1. VOF2 (Cc): constrained RPA (on PBEsol's bands without spin) constrained-RPA on-site interaction U for the frontier d manifold 5.2 eV, JH (cRPA, frontier d bands) 0.44 eV, U/W for the frontier d manifold in the constrained random-phase approximation 1.02, interionic electron-transfer cost normalised to the hopping-induced spread of the orbitals 3.62